Simulation summary

When La2YIr9 [R-3m] is calculated with HSE, the calculated band-gap energy is 0.00 eV.
When HgTl2Br4 [C2/m] is calculated with r2SCAN+rVV10, the calculated band-gap energy is 2.23 eV.
We ran r2SCANh on TaLu3O7 [C2221] and found that its calculated band-gap energy is 4.79 eV.
We ran HSE on VZrKO5 [C2/c] and found that its calculated band-gap energy is 4.00 eV.
We ran TASK on molybdenum digermanide [P6222] (remark: doubtful: so small a gap may close between the k-points) and found that its calculated band-gap energy is 0.09 eV. When MoGe2 (phase not stated) is measured, the band gap is 0 eV (metallic, no gap).
When spinel cadmium aluminate [Fd-3m] (at 4 gigapascals) is calculated with WC, the calculated band-gap energy is 2.82 eV.
We ran r2SCAN+U on ReCeRa2O6 [Fm-3m] and found that its calculated band-gap energy is 0.25 eV.
We ran r2SCANh on WN2 [P6422] and found that its calculated band-gap energy is 1.65 eV.